1. AuCuS (Cmcm, orthorhombic): DFT (PBEsol) conventional cell volume 214.6 Å³, number of atoms in the cell 12
2. V₃Co (Pm3̄n, cubic): r2SCAN+rVV10 conventional cell volume 97.55 Å³, number of formula units Z 2
3. InAuAlAs₃ (Cm, monoclinic): DFT (PBEsol) conventional cell volume 298.6 Å³, number of formula units Z 2
4. Nb₄ZnGeC₂ (P6̄m2, hexagonal): SG4 conventional cell volume 113.1 Å³, number of atoms in the cell 8
5. HfNb₃O₈ (Pmmm, orthorhombic): DFT (PBEsol) conventional cell volume 142.4 Å³, number of formula units Z 1
6. Na4CuTl3 (P-4m2): PET-OMAD-S (machine-learned potential) conventional cell volume 186.3 Å³, number of formula units Z 1
7. LiGa₂F₆ (P4₂/mnm, tetragonal): DFT (r2SCAN) conventional cell volume 204.7 Å³, number of formula units Z 2
8. SbTeSe₄ (P2/m, monoclinic): r2SCAN+D4 conventional cell volume (6 atoms) 163.0 Å³, volume per atom 27.17 Å³